Simulation summary

BiCuOSe (P4/nmm), Ni on Cu's site by r2SCAN with HSE06 band edges => N_unpaired (q = +1) 2, N_unpaired (q = 0) 1, N_unpaired (q = -1) 0.00
trigonal Cu₂BaGeS₄ (P3₁21, No. 152), Cu_Ge by r2SCAN with HSE06 band edges => N_unpaired (q = -2) 1, N_unpaired (q = -3) 0.00
cadmium silicon diphosphide chalcopyrite, P_Si by r2SCAN with HSE06 band edges => N_unpaired (q = +1) 0.00, N_unpaired (q = 0) 1, N_unpaired (q = -1) 0.00
trigonal ordered Mg₀.₅Zn₀.₅O (P3m1, No. 156), Vac_Zn by r2SCAN with HSE06 band edges (remark: further charges may be stable) => N_unpaired (q = +2) 2, N_unpaired (q = -1) 1, N_unpaired (q = -2) 0.00
InPS4 (I-4), S on In's site by r2SCAN with HSE06 band edges => N_unpaired (q = +3) 0.00, N_unpaired (q = +2) 1, N_unpaired (q = +1) 0.00, N_unpaired (q = 0) 1, N_unpaired (q = -1) 0.00
scheelite-type lutetium vanadate, Hᵢ by r2SCAN with HSE06 band edges => N_unpaired (q = +1) 0.00, N_unpaired (q = 0) 1
PbAs2O6 (P-31m), Mn on As's site by r2SCAN with HSE06 band edges (remark: further charges may be stable) => N_unpaired (q = 0) 2, N_unpaired (q = -1) 3, N_unpaired (q = -2) 4
GaAl2Sb3 (Cc), interstitial Sb by r2SCAN+rVV10 with HSE06 band edges => N_unpaired (q = +1) 0.00, N_unpaired (q = 0) 1, N_unpaired (q = -1) 0.00